Computed values

Formula & System & Functional & Remark & Strain component in the direction normal to (0001) [%] \\
\hline
GaN (gallium(III) nitride) & +1.5% biaxial strain in the (0001) plane & PBEsol & doubtful & -0.755 \\